First-principles data

1. Ge4I3Br5 (Cm): TM (remark: doubtful: it includes the strain energy of another functional's geometry) GeI2–GeBr2 mixing energy (P-3m1 endmembers as reference) 2.443 meV atom⁻¹